DFT results

Crystal, Symmetry, Case, Functional, Remark, "Final-state energy EFS for CO dissociation (adjacent fragments, RPBE) [eV]"
Zr2V3Si4, P21/c, (100) surface, RPBE, "on (100), C next to Si, V and Zr, O to Zr", -1.81